| crystal | symmetry | functional | unit-cell volume [Å³] | number of atoms in the cell | volume per atom [Å³] |
|---|---|---|---|---|---|
| triclinic Ta2YLa2LiO8F4 | #2 | r2SCAN meta-GGA | 475.2 | 36 | 13.20 |